Calculated properties

## K2PbSn2Se4 (space group C2/m)
DFT-HSE06 results
volume of the unit cell (18 atoms): 570.3 Å³
volume per atom: 31.68 Å³

## Sc2RuCu (space group Fm-3m)
PET-OMAD-S (machine-learned potential) results
unit cell volume (16 atoms): 257.7 Å³
volume per atom: 16.11 Å³

## trigonal tellurium (space group P3₁21)
DFT (LDA) results
unit cell volume (3 atoms): 93.14 Å³
volume per atom: 31.05 Å³

## TaZr₂UC₄ (space group R3m)
DFT-r2SCAN results
volume of the conventional unit cell (hexagonal axes): 313.2 Å³
number of atoms in the cell: 24

## chalcopyrite CuGaTe2 (space group I-42d)
DFT-PBEsol results
conventional cell volume (16 atoms): 428.1 Å³
volume per atom: 26.76 Å³

## Ir₆TiHf (space group Fm-3m)
DFT-r2SCAN results
unit-cell volume: 474.0 Å³
number of formula units Z: 4

## L10 AuCu (space group P4/mmm)
PET-MAD-S 1.6 (machine-learned potential) results
unit-cell volume: 29.23 Å³
number of atoms in the cell: 2

## trigonal silver fulminate (AgNCO)
DFT-HSE06 results
unit-cell volume (hexagonal axes, 72 atoms): 1294 Å³